DFT results

The (100) surface of NaCr2OF5 (space group Pmc21) was studied in r2SCAN+U, where its surface energy equals 0.87 J/m².

Within LDA, the (0001) face of hexagonal Hf2Sc2HgN3 (space group P63/mmc) is found to have a surface energy of 2.03 J/m².

Within SevenNet-0 (machine-learned potential), the (001) face of monoclinic Sn4Ag2Au (space group C2/m) (film 16.6 angstroms in thickness) is found to have a surface energy of 0.45 J/m².

Within r2SCAN, the (11-1) face of monoclinic TaTmSr2O6 (space group P21/c) is found to have a surface energy of 1.26 J/m².

The (221) face of σ-AlTa2 was studied in r2SCAN, where its surface energy equals 2.62 J/m².

The (111) face of orthorhombic NbSrO3 was studied in r2SCAN, where its surface energy equals 1.50 J/m².

The (11-20) surface of LaYP2 (space group R-3m) (10.2 Å film) was studied in MS-PBEl (remark: doubtful: it includes the strain energy of another functional's geometry), where its surface energy equals 1.32 J/m².

The (0001) surface of ThZr2 (space group P6/mmm) was studied in r2SCAN, where its surface energy equals 1.62 J/m².

Within r2SCAN, the (311) face of cubic NbMgBa2O6 (space group Fm-3m) is found to have a surface energy of 0.85 J/m².

The (100) face of tetragonal Al2ZrSc (space group P4/mmm) (outermost layer a half layer of Al, subsurface ScZr) was studied in r2SCAN, where its surface energy equals 1.69 J/m².

The (10-11) face of hexagonal Al5W (space group P6322) was studied in r2SCAN, where its surface energy equals 1.62 J/m².

The (10-10) face of hexagonal InCu5 (space group P-62m) (film 15.9 angstroms in thickness) was studied in PBEsol, where its surface energy equals 1.71 J/m².

The (112) face of tetragonal HfCdN2 (space group I-42d) was studied in r2SCAN+rVV10 (remark: may be polar), where its surface energy equals 2.07 J/m².

The (0001) face of rhombohedral ZnLiCl3 (space group R-3) was studied in r2SCAN, where its surface energy equals 0.03 J/m².

The (100) face of tetragonal TaZr4C4 (space group I4/m) (film 3.6 angstroms in thickness) was studied in HISS (remark: doubtful: it includes the strain energy of another functional's geometry), where its surface energy equals 2.68 J/m².

The (011) face of orthorhombic PtCa2Si2 (space group Immm) was studied in r2SCAN, where its surface energy equals 0.86 J/m².